DFT results

- ZrNi₁₂B₆ (R-3m): r²SCAN formation enthalpy -0.33 eV atom⁻¹
- K₄CaPu₃O₁₂ (Im-3m): r²SCAN+U formation enthalpy -2.63 eV atom⁻¹
- Mg₅HgO₆ (P-6m2): LDA formation enthalpy -2.65 eV atom⁻¹
- InGaTe₃ (Cc): HSE formation enthalpy -0.43 eV atom⁻¹
- Zn₅S₂Se₂Te (C2/m): GGA-PBEsol formation enthalpy -0.41 eV atom⁻¹
- SrZnO₂ (Pnma): r²SCAN+rVV10 formation enthalpy -2.38 eV atom⁻¹
- Co₄NiIr₅ (Amm2): r²SCAN formation enthalpy 0.01 eV atom⁻¹
- Ra₂VF₆ (P2₁/c): r²SCAN+U formation enthalpy -3.70 eV atom⁻¹
- Tb₅Ge₃C (P6₃/mcm): r²SCAN formation enthalpy -0.86 eV atom⁻¹
- NiAuSe₂ (P6₃/mmc): r²SCAN formation enthalpy -0.24 eV atom⁻¹
- RbCrTe2 (P-3m1): r²SCAN+rVV10 formation enthalpy -0.79 eV atom⁻¹
- Ta₆Nb₅Sb (Immm): r²SCAN formation enthalpy -0.03 eV atom⁻¹
- C₁₃H₁₉ClO₃ (P-1): r²SCAN+rVV10 formation enthalpy -0.29 eV atom⁻¹
- SrLu₂Se₄ (Pnma): r²SCAN+rVV10 formation enthalpy -2.21 eV atom⁻¹
- Fe₃Pt₂PdNi₂ (Pmmm): r²SCAN (remark: doubtful: it includes the strain energy of another functional's geometry) formation enthalpy -0.23 eV atom⁻¹
- HgSiSe (P3m1): OFR2 formation enthalpy 0.04 eV atom⁻¹